Calculated properties

At the r2SCAN+rVV10 level, Co3RhSe8 in C2/m shows a volume of the unit cell of 436.1 Å³, a number of formula units Z of 2 and a volume per atom of 18.17 Å³. At the Stillinger-Weber (force field) level, trigonal HgZnSSe in P3m1 shows a volume of the unit cell of 191.1 Å³ and a number of formula units Z of 2.